DFT results

Within MS-B86bl, a freestanding sheet of ZrSnS4 is found to have an E_vac − E_CBM of 6.0 eV.
a face-centered cubic Pt (110)/tetragonal CuInS2 (110) junction was studied in r2SCAN+rVV10, where its d_min (film–substrate) equals 2.28 Å and its interface dipole equals 0.693 eV.
hexagonal La3CoIn3Si2 (P-62m) was studied in DFT-r2SCAN, where its log-log slope of magnetic moment versus volume equals 1.90 and its bulk modulus equals 70.5 GPa.
Within DFT-r2SCAN, SrAu2In2 (Pnma) is found to have an ε″ (interband, 0.5 eV) of 100, an ε″ (interband, 0.75 eV) of 58, an ε″ (interband, 1 eV) of 43, an ε″ (interband, 1.25 eV) of 32, an ε″ (interband, 1.5 eV) of 25 and an ε″ (interband, 2 eV) of 12.
Mn2IrS4 (P4122) was studied in DFT-r2SCAN, where its net magnetization equals 0.0 μB per atom.
Within r2SCAN+rVV10 and r2SCAN, orthorhombic ordered Ba0.2Sr0.8S (Immm) is found to have a hole–LO-phonon Fröhlich coupling αh of 2.56, a h⁺ polaron binding energy of 92 meV, a hole polaron effective mass of 1.4 m_0 and a ⟨ħω_LO⟩ of 35 meV.
orthorhombic CoPt (Cmcm) was studied in DFT-r2SCAN, where its ε″ (interband, 0.5 eV) equals 41, its ε″ (interband, 0.75 eV) equals 55, its ε″ (interband, 1 eV) equals 52, its ε″ (interband, 1.25 eV) equals 46, its ε″ (interband, 1.5 eV) equals 37 and its ε″ (interband, 2 eV) equals 30.
Within DFT-r2SCAN, orthorhombic SrMgAg2Ge (Imm2) is found to have an unscreened free-electron (Drude) plasma energy of 4.45 eV, a lowest principal unscreened plasma frequency of 3.12 eV, an energy of the lowest plasmon mode of 9.44 eV, a −Re(ε)/Im(ε) at a wavelength of 633 nm of 0.05, a solar absorptance of an opaque sample of 45 % and a luminous transmittance T_lum for a 10 nm thin film of 30 %.
Within r2SCAN+rVV10, monoclinic LaSbS2Br2 (P21/c) is found to have a calculated lowest direct energy gap with spin–orbit effects of 2.43 eV.
a SbI3/BiOBr van der Waals heterostructure was studied in r2SCAN+rVV10, where its interface binding energy equals 9.92 meV/Å^2, its interlayer distance d equals 3.625 Å and its interface dipole equals 0.014 eV.
Within DFT-r2SCAN, CaPd2Si2 (P4/nmm) is found to have a Pd 4d orbital occupancy per atom of 9.3, a band center ε_4d − EF of occupied Pd states of -4.14 eV, a Si 3p orbital occupancy per atom of 3.1 and a band center ε_3p − EF of occupied Si states of -3.41 eV.
PuCuAl (Imma) was studied in DFT-r2SCAN, where its V/N equals 18 Å³ per atom.
Within GW (G0W0@r2SCAN), orthorhombic Bi3AlO6 (Cmc21) is found to have a calculated bandgap energy of 4.0 eV.
ScTi2VO6 (P1) was studied in r2SCAN+U shifted to the HSE06 gap, where its calculated absorption edge offset above Eg equals 0.14 eV, its optical absorption edge at 10 μm⁻¹ (direct transitions only) equals 1.97 eV, its α_direct at λ = 589 nm equals 23 per μm and its ideal solar cell efficiency for a 0.5 μm thick absorber with direct absorption only equals 23.6 %.
tetragonal In6SnBi (P4/mmm) was studied in DFT-r2SCAN, where its In 5s PDOS at EF (states/eV/In atom) equals 0.14, its In 5p PDOS at EF (states/eV/In atom) equals 0.29, its Sn 5s PDOS at EF (states/eV/Sn atom) equals 0.077, its Sn 5p PDOS at EF (states/eV/Sn atom) equals 0.45, its Bi 6s PDOS at EF (states/eV/Bi atom) equals 0.039 and its Bi 6p PDOS at EF (states/eV/Bi atom) equals 0.52.
Within DFT-r2SCAN, orthorhombic TaV6W5 (Immm) is found to have a resistivity–mean free path product along the worst axis of 7.19 ×10⁻¹⁶ Ω m².
Within r2SCAN+rVV10, monoclinic Y2ScZrSb4 (P2/m) is found to have an ε″ (interband, 3 eV) of 12 and an ε″ (interband, 5 eV) of 9.0.
Within r2SCAN+rVV10, monoclinic TaSe2 (C2/m) is found to have a DOS at the Fermi level of 0.40 per eV per atom.
Electrons in Cd2ZnTe3 (Cc) was studied in HSE06 + spin-orbit coupling, where its thermopower at 900 K for a doping level of 1e+18 cm⁻³ equals -356 μV K⁻¹ and its thermopower at 900 K for a doping level of 1e+19 cm⁻³ equals -174 μV K⁻¹.
Within r2SCAN+rVV10, TiOS (P213) is found to have a V/N of 13 Å³ per atom.
Within DFT-r2SCAN, ScRh3Ga2 (Cmmm) is found to have a real part of the dielectric constant at a wavelength of 633 nm of 5.4 and a dielectric loss factor ε″ at 633 nm wavelength of 17.
Within DFT-r2SCAN, TlUO3F (P21/m) is found to have a calculated bandgap energy of 2.1 eV.
trigonal MgW2O6 (P-31m) was studied in DFT-r2SCAN, where its V/N equals 11 Å³ per atom.
Within r2SCAN+rVV10, monolayer SnS2 on NiSi2(111) is found to have an unrelaxed separation energy per unit area of 0.545 J m-2, a monolayer–substrate separation of 2.49 Å and a contact work function of 4.73 eV.
Within DFT-r2SCAN, tetragonal YPt7Sb2P2 (I4/mmm) is found to have a 450 nm reflectance of 59 %, a 550 nm reflectance of 60 %, a 633 nm reflectance of 57 % and a 650 nm reflectance of 57 %.
Within DFT-r2SCAN, orthorhombic NdPtAl (Pnma) is found to have a ħω_p of 3.3 eV, a root mean square electron velocity on the Fermi surface of 0.37 ×10⁶ m/s, an ω_log of 10 meV, an Allen–Dynes root-mean-square phonon frequency ω2 of 15 meV, an Eliashberg function moment 2∫ω α²F(ω) dω of 120 meV² and a phonon energy at 50% of the integrated e-ph coupling strength λ of 9.8 meV.
Within DFT-r2SCAN, BaAu2 (I41/amd) is found to have a real part of the dielectric constant at a wavelength of 633 nm of 2.3 and a dielectric loss factor ε″ at 633 nm wavelength of 16.
tetragonal ScInHfS5 (I41md) was studied in r2SCAN+rVV10, where its V/N equals 23 Å³ per atom.
CaGa2Sb (P4/mmm) was studied in DFT-PBEsol, where its average DOS within approximately ±0.2 eV of the Fermi level equals 0.417 states/eV per atom.
Within DFT-r2SCAN, amorphous W76Zr24 (remark: a learned potential made the glass; some cells are partly ordered) is found to have a constant-volume specific heat (harmonic approximation, 100 K) of 0.111 J g⁻¹ K⁻¹, a constant-volume specific heat (harmonic approximation, 150 K) of 0.132 J g⁻¹ K⁻¹, a constant-volume specific heat (harmonic approximation, 200 K) of 0.141 J g⁻¹ K⁻¹, a constant-volume specific heat (harmonic approximation, 250 K) of 0.146 J g⁻¹ K⁻¹, a constant-volume specific heat (harmonic approximation, 300 K) of 0.148 J g⁻¹ K⁻¹ and a constant-volume specific heat (harmonic approximation, 400 K) of 0.151 J g⁻¹ K⁻¹.
monoclinic CsVCl14 (C2) was studied in r2SCAN+rVV10, where its V/N equals 30 Å³ per atom.
monoclinic CaIn2F8 (C2/m) was studied in DFT-r2SCAN, where its energy above the ground-state hull equals 100 meV/atom, its cohesive energy of the solid equals 4.36 eV/atom and its ρ equals 4.49 g/cm³.